When K2Zr2O5 [C2/m] is calculated with r2SCAN, the cell volume V is 330.5 Å³, the number of formula units Z is 2 and the volume per atom is 18.36 Å³.
We ran LDA on beta1-Cu3Al [#225] and found that its cell volume V (Z = 4) is 184.8 Å³.
When rhombohedral Rb2Li2AsBr [#160] is calculated with PBEsol, the cell volume V (hexagonal axes, Z = 3) is 658.7 Å³ and the volume per atom is 36.59 Å³.
We ran rSCAN on ZrIr2Zn [Fm-3m] and found that its cell volume V (16 atoms) is 249.5 Å³.
We ran BEEF-vdW on La3SnN2 [I4/mmm] and found that its cell volume V is 299.1 Å³ and its number of formula units Z is 2.
When SrCuBiSe3 [P21/m] is calculated with PBEsol, the cell volume V (Z = 2) is 307.8 Å³.
When NdVO4 [P21/c] is calculated with r2SCAN, the cell volume V is 320.6 Å³ and the number of atoms in the cell is 24.
We ran r²SCAN+rVV10 on tetragonal Na2MgSnTe4 [#82] and found that its cell volume V (Z = 2) is 576.6 Å³ and its volume per atom is 36.04 Å³.
We ran mBEEF on orthorhombic Ba3CaTe4 [#65] and found that its cell volume V (16 atoms) is 668.8 Å³.
We ran r2SCAN on LiMgPtBi [F-43m] and found that its cell volume V is 293.7 Å³, its number of formula units Z is 4 and its volume per atom is 18.35 Å³.
We ran r2SCAN on triclinic K2SnSi6O15 [#2] and found that its cell volume V (24 atoms) is 326.4 Å³.
When tetragonal Gd2Pt7SiP3 [#119] is calculated with PBE+U, the cell volume V (26 atoms) is 448.2 Å³.